{"formula": "tetragonal Pd3P", "sg": "I-4", "xc": "r2SCAN", "net magnetization [μB per atom]": 0.00}
{"formula": "orthorhombic Mg3PtIn", "sg": "Pmmn", "xc": "r2SCAN", "Mg–Pt nearest-neighbor distance [Å]": 2.65, "Pt–In nearest-neighbor distance [Å]": 2.68}